DFT results

crystal, symmetry, functional, result
Cd1 Hg2 S1 Se2, Cmc21, r2SCAN+rVV10, Vzz(Cd) -1.99 ×10²¹ V/m²; quadrupole asymmetry parameter for cadmium 0.95; Vzz(Se) -5.61 ×10²¹ V/m²; quadrupole asymmetry parameter for selenium 0.16; Vzz(S) 2.30 ×10²¹ V/m²; quadrupole asymmetry parameter for sulfur 0.94
Rb2BeHfSe4, Fddd, r2SCAN+rVV10, Vzz(Rb) 3.00 ×10²¹ V/m²; quadrupole asymmetry parameter for rubidium 0.63; Rb quadrupolar coupling magnitude 9.68 MHz; max. NQR freq. (Rb) 5.16 MHz; Vzz(Be) -0.088 ×10²¹ V/m²; quadrupole asymmetry parameter for beryllium 0.01
ScRu4Sn3, I4/mmm, r2SCAN, Vzz(Sc) -0.43 ×10²¹ V/m²; quadrupole asymmetry parameter for scandium 0.00; Sc quadrupolar coupling magnitude 2.30 MHz; max. NQR freq. (Sc) 0.492 MHz; Vzz(Ru) 0.90 ×10²¹ V/m²; quadrupole asymmetry parameter for ruthenium 0.07
Sr5(AsO4)3(O2), P63/m, r2SCAN, Vzz(As) 0.91 ×10²¹ V/m²; quadrupole asymmetry parameter for arsenic 0.40; As quadrupolar coupling magnitude 6.81 MHz; max. NQR freq. (As) 3.50 MHz
ordered LiBa0.5Sr0.5H3, Fm-3m, r2SCAN, Vzz(Li) 0.00 ×10²¹ V/m²; Vzz(Ba) 0.00 ×10²¹ V/m²; Vzz(Sr) 0.00 ×10²¹ V/m²; Vzz(H) 0.137 ×10²¹ V/m²; quadrupole asymmetry parameter for hydrogen 0.43; H quadrupolar coupling magnitude 0.0094 MHz
Ge2 La1 Mn6 Sn4, P6/mmm, r2SCAN, Vzz(La) 2.14 ×10²¹ V/m²; quadrupole asymmetry parameter for lanthanum 0.00; La quadrupolar coupling magnitude 10.7 MHz; max. NQR freq. (La) 2.28 MHz; Vzz(Mn) -2.59 ×10²¹ V/m²; quadrupole asymmetry parameter for manganese 0.12
Ba1 Cu1 F5, Imma, r2SCAN, Vzz(Ba) -6.57 ×10²¹ V/m²; quadrupole asymmetry parameter for barium 0.89; Ba quadrupolar coupling magnitude 37.5 MHz; max. NQR freq. (Ba) 21.1 MHz; Vzz(Cu) 7.66 ×10²¹ V/m²; quadrupole asymmetry parameter for copper 0.01
Al1 B2 Mo2, P4/mbm, r2SCAN, Vzz(Mo) -3.29 ×10²¹ V/m²; quadrupole asymmetry parameter for molybdenum 0.04; Mo quadrupolar coupling magnitude 1.75 MHz; max. NQR freq. (Mo) 0.524 MHz; Vzz(Al) -0.92 ×10²¹ V/m²; quadrupole asymmetry parameter for aluminum 0.00
KPb2AcCl8, Pmmm, r2SCAN+rVV10, Vzz(K) 0.40 ×10²¹ V/m²; quadrupole asymmetry parameter for potassium 0.04; K quadrupolar coupling magnitude 0.589 MHz; max. NQR freq. (K) 0.295 MHz; Vzz(Pb) -7.97 ×10²¹ V/m²; quadrupole asymmetry parameter for lead 0.84
As1 Cl4 Tl1, P21/c, r2SCAN+rVV10, Vzz(Tl) 3.52 ×10²¹ V/m²; quadrupole asymmetry parameter for thallium 0.81; Vzz(As) -12.2 ×10²¹ V/m²; quadrupole asymmetry parameter for arsenic 0.16; As quadrupolar coupling magnitude 92.0 MHz; max. NQR freq. (As) 46.2 MHz
Ce3Y2ThS6, C2/m, r2SCAN, Vzz(Y) -0.65 ×10²¹ V/m²; quadrupole asymmetry parameter for yttrium 0.60; Vzz(Th) 5.65 ×10²¹ V/m²; quadrupole asymmetry parameter for thorium 0.55; Th quadrupolar coupling magnitude 425 MHz; max. NQR freq. (Th) 121 MHz
Ag5 Bi2 F12, C2/m, r2SCAN, Vzz(Bi) 13.3 ×10²¹ V/m²; quadrupole asymmetry parameter for bismuth 0.57; Bi quadrupolar coupling magnitude 135 MHz; max. NQR freq. (Bi) 22.0 MHz
Al1 Ni2 Pt5 Y2, P4/mbm, r2SCAN, Vzz(Y) -3.78 ×10²¹ V/m²; quadrupole asymmetry parameter for yttrium 0.36; Vzz(Ni) 3.23 ×10²¹ V/m²; Ni quadrupolar coupling magnitude 12.6 MHz; max. NQR freq. (Ni) 6.36 MHz
CrTiIrO6, P42nm, r2SCAN+U, Vzz(Cr) 1.72 ×10²¹ V/m²; Cr quadrupolar coupling magnitude 6.25 MHz; max. NQR freq. (Cr) 3.15 MHz; Vzz(Ti) 2.28 ×10²¹ V/m²; quadrupole asymmetry parameter for titanium 0.22
Ag1 As1 Hf1 O5, C2/c, r2SCAN, Vzz(Ag) -9.89 ×10²¹ V/m²; quadrupole asymmetry parameter for silver 0.78; Vzz(Hf) -42.3 ×10²¹ V/m²; quadrupole asymmetry parameter for hafnium 0.28; Hf quadrupolar coupling magnitude 3448 MHz; max. NQR freq. (Hf) 733 MHz
Au1 Ba1 I1 Sr1, R3m, r2SCAN+rVV10, Vzz(Ba) -4.73 ×10²¹ V/m²; quadrupole asymmetry parameter for barium 0.00; Ba quadrupolar coupling magnitude 27.0 MHz; max. NQR freq. (Ba) 13.5 MHz; Vzz(Sr) -1.08 ×10²¹ V/m²; quadrupole asymmetry parameter for strontium 0.00